Formula; Symmetry; Case; Method; Remark; Highest optical phonon frequency at Γ [1/cm]
LiCa₂PSe; P4/mmm; (001)-plane biaxial strain: -3%; PBEsol; without LO-TO splitting; 709
CuIrGeS₄; Imma; -; PBEsol; without LO-TO splitting; 419